Calculated properties

tetragonal zirconium orthogermanate (ZrGeO₄) (space group I4₁/amd, No. 141), CB electrons | r2SCAN with spin–orbit coupling | highest power factor over relaxation time (with a coefficient of at least 100 microvolt per K, 300 K): 3.5 ×10¹⁰ W/(m K² s)
K2AuPuO6 (space group I4/mmm) | DFT-r2SCAN | hole mass (in the ab plane): 0.74 m_e
tetragonal MnNi₃Y₂Ge₄ (space group P4̄m2, No. 115) | PBEsol+DMFT | largest lasting moment of a d shell in the paramagnet: 2.944 μB | largest instantaneous moment of a d shell: 3.257 μB
rhombohedral PtBa₂ (space group R3̄m, No. 166) | r2SCAN+rVV10 | elastic constant (C11): 36.6 GPa | elastic constant (C12): 14.0 GPa | elastic constant (C13): 9.2 GPa | elastic constant (C33): 16.0 GPa | elastic constant (C44): 3.8 GPa | elastic constant (C14): -1.5 GPa